1. Ca-Pd-Sn compound CaPd₆Sn₆ (space group C2/m, #12), Sb(Sn) defect (site 2 of 3), 1 of 12 replaced: r²SCAN+SOC (remark: doubtful: it includes the strain energy of another functional's geometry) substitutional energy 0.3 eV
2. Ta-Mn compound Ta₅Mn (space group Cmmm, #65): AM05 density of electronic states g(E) within roughly 0.4 eV on either side of the Fermi level 1.002 states/eV per atom
3. barium lanthanum oxide Ba₅LaO₆ (space group C2/m, #12): DFT (r2SCAN) spectral position of the reflectivity minimum 710 nm, reflectivity at the dip wavelength 1 %
4. TiRuRhPt (space group Pmmm): DFT (r2SCAN) rigidity modulus 149 GPa, Young's modulus 376 GPa, Poisson ratio 0.26, density 13 g/cm³, bulk modulus B 265 GPa, universal anisotropy 0.61
5. L12 VRh₃(100) on a hexagonal GaN(11-20) substrate: r²SCAN+rVV10 (remark: this method failed a lab check: work of separation) work per unit area to separate the interface into two free surfaces 3.80 J/m²
6. barium cerium thorium nitride Ba₃CeTh₂N₆ (space group C2/m, #12): DFT (r2SCAN) Ce–N nearest-neighbor distance 2.48 Å, Th–N nearest-neighbor distance 2.50 Å, Ba–N nearest-neighbor distance 2.90 Å
7. CaAg₂(CO₃)₂ (space group P-3, #147): r²SCAN+rVV10 shifted to the HSE06 gap absorption threshold for vertical transitions at α = 1 μm⁻¹ 4.83 eV, theoretical optical absorption onset relative to Eg 0.89 eV, absorption threshold for vertical transitions at α = 10 μm⁻¹ 6.60 eV, direct optical absorption coefficient α at λ = 589 nm 0.00 per μm, ideal solar cell efficiency for a 0.5 μm thick absorber with direct absorption only 0.0 %
8. V₂Fe₂Co₂GeSi (space group P-4m2, #115): DFT (r2SCAN) CIE 1976 lightness 84, CIELAB red-green coordinate a* -2, CIELAB b* 0.00, chroma in the CIE L*a*b* colour space 2
9. ZrTe₃ (zirconium tritelluride) (space group P2₁/m, #11): HSE06 + SOC intrinsic Seebeck coefficient along the direction of highest electrical conductivity at 300 K -27 μV/K, intrinsic Seebeck coefficient along the direction of highest electrical conductivity at 600 K -51 μV/K, intrinsic Seebeck coefficient along the direction of highest electrical conductivity at 900 K -68 μV/K, intrinsic thermopower along the second most conductive direction at 300 K 6 μV/K, intrinsic thermopower along the second most conductive direction at 600 K 17 μV/K, intrinsic thermopower along the second most conductive direction at 900 K 30 μV/K
10. ordered Cd₀.₇₅Zn₀.₂₅Te (space group I-42m, #121), Pdᵢ defect: r²SCAN, against HSE06's band edges donor level below the CBM 1.27 eV, deepest defect transition level, from the nearer of the VBM and CBM 0.38 eV
11. GeSbF₅ (space group P1, #1): r²SCAN and r²SCAN+rVV10 (remark: signs depend on the cell's orientation) electro-optic coefficient r42 -6.36 pm/V, electro-optic coefficient r51 -5.96 pm/V, electro-optic coefficient r33 -5.38 pm/V, electro-optic coefficient r12 -3.80 pm/V, electro-optic coefficient r31 -2.86 pm/V, electro-optic coefficient r62 2.53 pm/V
12. sodium lithium nickel fluoride Na₂Li₂NiF₆ (space group P-31m, #162): r²SCAN+U heat of formation -2.8 eV atom⁻¹
13. Lu2NbVCo8 (space group P-4m2), 1 + 1 superlattice: DFT (r2SCAN) (remark: doubtful) average volume per atom 14 Å³/atom
14. nickel zirconium selenide NiZrSe₂ (space group P2/m, #10): DFT (r2SCAN) stiffness coefficient c46 15.8 GPa
15. Mg₄Te₃SO₁₆ (space group P-43m, #215): DFT (PBEsol) (remark: doubtful) harmonic mean of the directional hole effective masses 4.036 mₑ
16. iron uranium iodide FeUI₆ (space group C2/m, #12): r²SCAN+U+rVV10 shifted to the HSE06 gap index of refraction at 589 nm along a principal axis tilted 22° from b 2.15, refractive index at 589 nm for light polarized at 23° to a 2.16, refractive index at 589 nm nearly normal to the ab plane 2.31